DFT results

Calculations on a substitutional S impurity at the P site (S_P) in BaCuSi2P3 [P2_1/m] (4f site at (0.38, 0.55, 0.25), at the chemical potential limit giving the lowest defect formation energy) with r2SCAN with HSE06 band edges (remark: further charges may be stable) yield a formation energy with Fermi level at valence band top (charge +1) of 0.92 eV and a formation energy with Fermi level at valence band top (charge -1) of 2.88 eV. With r²SCAN, we obtain for non-crystalline As30Se39S31 (remark: a learned potential made the glass) a static dielectric constant of 9.000. With r2SCAN+rVV10, we obtain for non-crystalline As31Ge13Se56 (remark: a learned potential made the glass; this method failed its lab check; its conductivities tend to be low) a Allen-Feldman thermal conductivity (100 K) of 0.136 W/(m K), a Allen-Feldman thermal conductivity (150 K) of 0.144 W/(m K), a Allen-Feldman thermal conductivity (200 K) of 0.148 W/(m K), a Allen-Feldman thermal conductivity (250 K) of 0.150 W/(m K), a Allen-Feldman thermal conductivity (400 K) of 0.153 W/(m K) and a Allen-Feldman thermal conductivity (500 K) of 0.153 W/(m K). Calculations on a substitutional vanadium impurity at the Hf site (site 1 of 2) in Hf3SnS8 [P2/m] (substitution level 1/6) with r2SCAN+D3(BJ) yield a net spin moment of the cell of 1 μB and a largest spin moment on one atom of 1.044 μB.